Simulation summary

Formula  Space group  System  Theory  Remark  net magnetic moment μ [μ_B/atom]
SrCr$_5$Se$_8$  Cm  -  r2SCAN  -  1.14
U$_5$Ge$_4$  P6$_3$/mcm  -  r2SCAN  -  1.66
CoNiB2  Amm2  -  r2SCAN  -  0.00
W$_2$As$_3$  C2/m  -  r2SCAN  -  0.00
Mn4Ni5Zn  P4/mmm  -  r2SCAN  -  1.95
CoMn$_3$O$_8$  R-3m  -  r2SCAN+U+rVV10  -  0.83
LaCoNiAs$_2$  I-4m2  -3% uniaxial deformation along [001]  PBEsol+SOC  -  0.09
Sr3RuFe2O9  P4/mmm  -  vdW-DF-cx  -  0.50
BaBeUS$_4$  P2$_1$/m  -  r2SCAN  -  0.29
SrCuMg(PO4)2  P-1  -  r2SCAN  -  0.00
C$_{10}$H$_{10}$FeN$_4$O$_{10}$  P-1  under 1.5 GPa  optB88-vdW  -  0.11
Fe5CoRh2  I4/mmm  -  r2SCAN  -  2.33
pyrite-type platinum diantimonide  Pa-3  -  r2SCAN  -  0.00
TiNi$_6$In  P4/mmm  -  r2SCAN  -  0.07
KTeS3  P-1  -  r2SCAN  -  0.00
Y$_3$Al$_3$Cr$_2$O$_{12}$  Ia-3d  -  r2SCAN+U  the magnetic order is undecided  0.30
nickel tantalate  P4$_2$/mnm  -  MS2  in its own antiferromagnetic order  0.00
Pt$_5$Ni$_3$  Cmmm  spins antiparallel between neighbouring (100) planes  PBEsol  -  0.00
Mg₂FeCoGe₂  P-4m2  -  r2SCAN  -  0.00
Mn$_{12}$Rh$_4$N  P2/m  -  r2SCAN  -  1.02
Sr$_3$Sn$_4$  Cmcm  -  r2SCAN  -  0.00
Zr$_3$P  P4$_2$/n  -  r2SCAN  -  0.00
Co$_3$CuAl$_2$(11-20) surface  P3m1  film 6.5 angstroms in thickness  r2SCAN  -  0.86
Sc$_6$CoBi$_2$  P-62m  -  r2SCAN  -  0.36